Calculated properties

* NiAs-type PtSn [P6₃/mmc]: PET-MAD-S 1.6 (machine-learned potential) lowest zone-center optical phonon frequency (negative if imaginary) 80.89 1/cm
* NaLi2Sb [Fm-3m]: DFT (PBEsol) average volume per atom 19 A^3/atom